Calculated properties

formula & space group & method & magnon energy bandwidth [meV] \\
\hline
Cr1 Nb3 O12 Sr4 & Im$\bar{3}$m & r²SCAN & 172 \\